With DFT (PBEsol), we obtain for Tl3AsSeS2 (space group Cm, #8) (remark: doubtful: the cell and its end members may not have kept one structure) an energy of mixing from Tl3AsSe3 and Tl3AsS3 in the R3m structure of -0.314 meV/atom.